DFT results

| crystal | symmetry | method | remark | result |
|---|---|---|---|---|
| PdVTe | I-4m2 | DFT-r2SCAN | - | max. atomic moment 2.55 Bohr magnetons; magnetization 0.00 T; abs(P(E_F)) 0.0 %; energetic preference for ferromagnetism over the lowest-lying alternative ordering -42 meV per magnetic atom |
| C3 I9 Y8 | C2/m | r²SCAN+rVV10 | the magnetic order is undecided | max. atomic moment 0.07 Bohr magnetons; magnetization 0.01 T; abs(P(E_F)) 0.0 % |
| Na1 O3 | Imm2 | r²SCAN+rVV10 | - | max. atomic moment 0.30 Bohr magnetons; magnetization 0.00 T; energetic preference for ferromagnetism over the lowest-lying alternative ordering -6 meV per magnetic atom |
| Cr1 O3 V1 | R3c | DFT-r2SCAN | the magnetic order is undecided | max. atomic moment 2.31 Bohr magnetons; magnetization 0.24 T; abs(P(E_F)) 100 %; energetic preference for ferromagnetism over the lowest-lying alternative ordering -57 meV per magnetic atom |
| Cl6 Co1 Ni1 Tl2 | P2_1/c | r²SCAN+U+rVV10 | - | max. atomic moment 2.63 Bohr magnetons; magnetization 0.00 T; energetic preference for ferromagnetism over the lowest-lying alternative ordering -108 meV per magnetic atom |
| F6 Mg2 Ti1 | P4_2/mnm | DFT-r2SCAN | the magnetic order is undecided | max. atomic moment 1.38 Bohr magnetons; magnetization 0.22 T; energetic preference for ferromagnetism over the lowest-lying alternative ordering 0.0 meV per magnetic atom |
| ZrCl2 | R-3 | r²SCAN+D4 | the magnetic order is undecided | max. atomic moment 0.20 Bohr magnetons; magnetization 0.05 T; energetic preference for ferromagnetism over the lowest-lying alternative ordering -7 meV per magnetic atom |
| B2 Mn1 W2 | P4/mbm | DFT-r2SCAN | - | max. atomic moment 2.43 Bohr magnetons; magnetization 0.00 T; abs(P(E_F)) 0.0 %; energetic preference for ferromagnetism over the lowest-lying alternative ordering -36 meV per magnetic atom |
| Cl4 Mn1 Zn1 | Cmcm | r²SCAN+U+rVV10 | - | max. atomic moment 4.46 Bohr magnetons; magnetization 0.00 T; energetic preference for ferromagnetism over the lowest-lying alternative ordering -2 meV per magnetic atom |
| Gd3 Si5 | P-62m | DFT-PBE | - | max. atomic moment 6.97 Bohr magnetons; magnetization 0.00 T; abs(P(E_F)) 0.0 %; energetic preference for ferromagnetism over the lowest-lying alternative ordering -22 meV per magnetic atom |
| Tl2Cu3Pd3O8 | C2/c | HSE06+D3 | - | max. atomic moment 0.68 Bohr magnetons; magnetization 0.00 T |
| Br1 Gd3 O4 | P4/mmm | r²SCAN+rVV10 | the magnetic order is undecided | max. atomic moment 6.89 Bohr magnetons; magnetization 0.59 T; energetic preference for ferromagnetism over the lowest-lying alternative ordering -4.4 meV per magnetic atom |
| Cs2 Mn1 Te2 | Ibam | r²SCAN+rVV10 | - | max. atomic moment 4.33 Bohr magnetons; magnetization 0.00 T; energetic preference for ferromagnetism over the lowest-lying alternative ordering -95 meV per magnetic atom |
| Li2CoFe3O8 | P-1 | r²SCAN+U | - | max. atomic moment 3.98 Bohr magnetons; magnetization 0.42 T; energetic preference for ferromagnetism over the lowest-lying alternative ordering -76 meV per magnetic atom |
| Fe5 Sb4 Ti4 | P-43m | DFT-r2SCAN | - | max. atomic moment 2.65 Bohr magnetons; magnetization 0.28 T; abs(P(E_F)) 49 % |
| Cs4Fe3RuO8 | P-4 | DFT-r2SCAN | - | max. atomic moment 3.50 Bohr magnetons; magnetization 0.00 T |